DFT results

Crystal  Symmetry  Case  Functional  Result
HfZrO4  Pc  F on O's site next to Sc on Hf's site, an ordered alloy  PBE0  binding energy (positive if they attract) (F_O(+1) + Sc_Hf(0) → F_O–Sc_Hf(+1)) 0.23 eV; binding energy (positive if they attract) (F_O(+1) + Sc_Hf(-1) → F_O–Sc_Hf(0)) 0.47 eV
monoclinic HfO2  P21/c  W on Hf's site next to Y on Hf's site  r2SCAN  binding energy (positive if they attract) (W_Hf(+2) + Y_Hf(-1) → W_Hf–Y_Hf(+1)) 0.58 eV; binding energy (positive if they attract) (W_Hf(+1) + Y_Hf(-1) → W_Hf–Y_Hf(0)) 0.33 eV; binding energy (positive if they attract) (W_Hf(0) + Y_Hf(-1) → W_Hf–Y_Hf(-1)) 0.10 eV; binding energy (positive if they attract) (W_Hf(-1) + Y_Hf(-1) → W_Hf–Y_Hf(-2)) -0.14 eV
α-quartz O2Si  #154  N–Hf complex (N_{O}–Hf_{Si})  PBE0  binding energy (positive if they attract) (Hf_Si(0) + N_O(+1) → Hf_Si–N_O(+1)) 0.19 eV; binding energy (positive if they attract) (Hf_Si(0) + N_O(0) → Hf_Si–N_O(0)) -0.24 eV; binding energy (positive if they attract) (Hf_Si(0) + N_O(-1) → Hf_Si–N_O(-1)) -0.21 eV
monoclinic O2Zr  #14  Si–Nb complex (Si_{Zr}–Nb_{Zr})  PBE0  binding energy (positive if they attract) (Nb_Zr(+1) + Si_Zr(+1) → Nb_Zr–Si_Zr(+2)) 0.15 eV; binding energy (positive if they attract) (Nb_Zr(+1) + Si_Zr(0) → Nb_Zr–Si_Zr(+1)) 0.32 eV; binding energy (positive if they attract) (Nb_Zr(0) + Si_Zr(0) → Nb_Zr–Si_Zr(0)) 0.05 eV; binding energy (positive if they attract) (Nb_Zr(-1) + Si_Zr(0) → Nb_Zr–Si_Zr(-1)) 0.07 eV